Fm-3m Al(110) on P42/mnm Bi2MgO6(110) by r2SCAN+rVV10 (remark: this method failed a lab check: work of separation) → work of separation W_sep 9.34 J/m2
tetragonal NbPd3(112) covered by orthorhombic Hf3AlN(001) by r2SCAN+rVV10 → work of separation W_sep 3.91 J/m2, shortest distance across the interface 2.40 Å, work function of Hf3AlN minus that of NbPd3 -0.89 eV
orthorhombic CuSbS2(001) covered by double perovskite Ca3WO6(001) by r2SCAN+rVV10 → work of separation W_sep 0.83 J/m2, shortest distance across the interface 1.93 Å, dipole potential step across the interface -1.32 eV
tetragonal PrOCl(001) covered by rhombohedral CdCN2(01-12) by r2SCAN+rVV10 → work of separation W_sep 0.30 J/m2, shortest distance across the interface 2.94 Å, dipole potential step across the interface 0.09 eV
monoclinic TaON(100) covered by cubic GaP(110) by r2SCAN+rVV10 → work of separation W_sep 0.401 J/m2, shortest distance across the interface 1.68 Å, dipole potential step across the interface -0.543 eV
I41/a BaWO4(001) on Pm-3m LaAlO3(110) by r2SCAN+rVV10 → work of separation W_sep 0.89 J/m2, shortest distance across the interface 1.96 Å, dipole potential step across the interface -1.31 eV
hexagonal Hf(10-11) covered by β′-TaRu(101) by r2SCAN+rVV10 → work of separation W_sep 4.33 J/m2, shortest distance across the interface 2.62 Å, work function of TaRu minus that of Hf 0.648 eV
fcc Ni(111) covered by trigonal Co2AlSi2(0001) by r2SCAN+rVV10 → work of separation W_sep 3.90 J/m2, shortest distance across the interface 2.14 Å, work function of Co2AlSi2 minus that of Ni -0.0660 eV
trigonal Co2AlSi2(11-20) covered by cubic TiN(100) by r2SCAN+rVV10 → work of separation W_sep 1.68 J/m2, shortest distance across the interface 1.94 Å, work function of TiN minus that of Co2AlSi2 -2.13 eV
Cu(001) coating on Pt2Si(112) by r2SCAN+rVV10 → work of separation W_sep 3.13 J/m2, min(W_sep, 2γ_metal) 3.13 J/m2, equilibrium contact angle 57 °, interfacial distance 2.04 Å
P63/mmc La(0001) on P-3m1 BaMg2P2(0001) by r2SCAN+rVV10 (remark: this method failed a lab check: work of separation) → work of separation W_sep 1.38 J/m2
Al(001) coating on V-terminated VB2(0001) by r2SCAN+rVV10 → work of separation W_sep 4.23 J/m2, min(W_sep, 2γ_metal) 2.39 J/m2, equilibrium contact angle 0 °, interfacial distance 2.03 Å
aragonite-type LaBO3(100) covered by tetragonal TaO2(100), lattice match 4 by r2SCAN+rVV10 (remark: this method failed a lab check: work of separation) → work of separation W_sep 1.45 J/m2
Pm-3n W(100) on R-3c InF3(10-14) by r2SCAN+rVV10 (remark: this method failed a lab check: work of separation) → work of separation W_sep 2.39 J/m2
Fm-3m PbSe(110) on Pnnm InS(010) by r2SCAN+rVV10 → work of separation W_sep 0.714 J/m2, shortest distance across the interface 2.77 Å, dipole potential step across the interface -1.27 eV
cubic AuZn(111) covered by hexagonal Ti2AlC(0001) by r2SCAN+rVV10 → work of separation W_sep 3.72 J/m2, shortest distance across the interface 2.65 Å, work function of Ti2AlC minus that of AuZn 0.27 eV
oP10-CrB4(101) covered by hexagonal Zr(0001) by r2SCAN+rVV10 → work of separation W_sep 4.85 J/m2, shortest distance across the interface 2.39 Å, work function of Zr minus that of CrB4 -0.935 eV
P63/mmc C(0001) on Im-3m W(111) by r2SCAN+rVV10 → work of separation W_sep 1.07 J/m2, shortest distance across the interface 2.19 Å, work function of C minus that of W 0.143 eV
tetragonal CuInSe2(110) covered by cubic Li2Te(110) by r2SCAN+rVV10 → work of separation W_sep 0.40 J/m2, shortest distance across the interface 2.66 Å, dipole potential step across the interface -0.67 eV
P-4m2 AlGaAs2(100) [zincblende (110)] on R-3 NaBiO3(0001) by r2SCAN+rVV10 → work of separation W_sep 0.22 J/m2, shortest distance across the interface 2.85 Å, dipole potential step across the interface 0.55 eV
M'-GdTaO4(001) covered by fcc Cu(110), lattice match 3 by r2SCAN+rVV10 (remark: this method failed a lab check: work of separation) → work of separation W_sep 1.02 J/m2
cubic GeTe(111) covered by pyrochlore Bi2Ru2O7(111) by r2SCAN+rVV10 (remark: this method failed a lab check: work of separation) → work of separation W_sep 0.99 J/m2
trigonal TiTe2(0001) covered by cubic TmAu(111) by r2SCAN+rVV10 → work of separation W_sep 1.44 J/m2, shortest distance across the interface 2.90 Å, work function of TmAu minus that of TiTe2 -2.29 eV
cubic Rb2TeCl6(110) covered by β-TeO3(11-20) by r2SCAN+rVV10 → work of separation W_sep 0.67 J/m2, shortest distance across the interface 2.38 Å, dipole potential step across the interface 2.69 eV
cubic Si(110) covered by tetragonal CuAlS2(110), lattice match 2 by r2SCAN+rVV10 → work of separation W_sep 2.02 J/m2, shortest distance across the interface 2.25 Å, dipole potential step across the interface -0.274 eV
tetragonal CdSiAs2(110) covered by cubic CaS(100) by r2SCAN+rVV10 → work of separation W_sep 0.53 J/m2, shortest distance across the interface 2.28 Å, dipole potential step across the interface -1.60 eV
hexagonal VB2(10-12) covered by fcc Al(100), lattice match 3 by r2SCAN+rVV10 → work of separation W_sep 3.19 J/m2, shortest distance across the interface 2.17 Å, work function of Al minus that of VB2 0.539 eV
R-3m Bi2Se3(0001) on P21/c Ba3As14(011) by r2SCAN+rVV10 → work of separation W_sep 0.18 J/m2, shortest distance across the interface 3.02 Å
triclinic In4Sn3O12(01-1) covered by orthorhombic PtO2(110) by r2SCAN+rVV10 → work of separation W_sep 1.94 J/m2, shortest distance across the interface 1.98 Å, dipole potential step across the interface 1.06 eV
monoclinic Sr2Ru3O10(110) covered by orthorhombic Ti3B4(001) by r2SCAN+rVV10 → work of separation W_sep 5.43 J/m2, shortest distance across the interface 1.49 Å, work function of Ti3B4 minus that of Sr2Ru3O10 -1.49 eV
tetragonal Co2B(110) covered by β′-NbRu(110) by r2SCAN+rVV10 → work of separation W_sep 5.23 J/m2, shortest distance across the interface 2.47 Å, work function of NbRu minus that of Co2B -0.27 eV
cubic GeTe(110) covered by tetragonal Bi2O2Se(103) by r2SCAN+rVV10 → work of separation W_sep 0.556 J/m2, shortest distance across the interface 1.92 Å